Calculated properties

formula; symmetry; system; method; remark; result
F6HgNi; R-3; temperature: 300; PET-OMat, anharmonic (SCPH) (on a structure that the potential relaxed and DFT didn't); -; "minimum static SCPH frequency in the supercell at 300 K with a machine-learning interatomic potential 25 1/cm; static frequency of the softest cell-doubling mode at 300 K (SCPH, machine-learned potential) 38 1/cm; lattice anharmonicity σ from SCPH calculations at 300 K with a machine-learned force field 0.32; vibrational free energy F_vib at T = 300 K (SCPH, ML potential) 7.2 meV/atom; dynamical stabilization temperature (SCPH, machine-learned potential) 0.0 K"
LiMg2N4Tc; Pmn2_1; -; r2SCAN with independent particles and HSE06's gap, at long wavelengths; -; "Δn(ω→0) in the IPA 0.007; static refractive index in the independent-particle approximation 2.41"
InNa5S2; P4/nmm; -; r2SCAN+rVV10; -; "width of the transparency window above the lowest plasmon 0.37 eV; energy width of the hyperbolic regime 1.92 eV; chroma √(a*² + b*²) 42; L* 68; color coordinate a* 7; yellowness (b*) 42"
alpha-BrNTi; -; -; HSE06+D3; -; E_form -1.53 eV per atom
NaCl-type LaS; -; -2.4% biaxial strain in the (001) plane, other dimensions held; PET-OMat-S (machine-learned potential); -; wavenumber of the lowest-lying optical phonon at the Brillouin zone centre (negative if imaginary) 251.2 1/cm
C2NbSi; P3m1; -; r2SCAN+D3(BJ)-ATM; -; E_form -0.06 eV per atom
FeOCl-type ScOCl; Pmmn; -; HSE06; -; "calculated min. direct gap 6.02 eV; mass per unit volume 2.57 g/cm3; energy relative to competing phases -47 meV/atom"
WO2Cl2·H2O; Pmn2_1; -; HSE06; -; calculated min. direct gap 3.53 eV
MnRh; Pbcm; -; PBE; -; "mass per unit volume 9.58 g/cm3; energy relative to competing phases 138 meV/atom; E_coh per atom 4.93 eV per atom; Fermi-level density of states 1.00 per eV per atom"
OZn; -; +2.25% biaxial strain in the (0001) plane; Tersoff (force field); -; "total energy per atom referenced to zero strain 8.228 meV/atom; ⟨σ∥⟩ (tension positive) 4.962 GPa"
F5Rb3Zn; P4/mmm; -; r2SCAN; -; E_form -2.86 eV per atom
FH2La; P6/mmm; +2% uniaxial strain along [11-20]; PBEsol; -; "wavenumber of the lowest-lying optical phonon at the Brillouin zone centre (negative if imaginary) 47.77 1/cm; mean high-frequency relative permittivity 3.992"
Li2PdPt; P-3m1; -; r2SCAN; -; atomic volume 13.6 A^3/atom
CsO2Sc; R3m; -; r2SCAN; without LO-TO splitting; highest Γ-point phonon frequency 502 1/cm
CoMgMn2; P4/mmm; -; PBE; -; atomic volume 13.5 A^3/atom
F6SnZn; R-3; -; HSE06; -; calculated energy gap 6.36 eV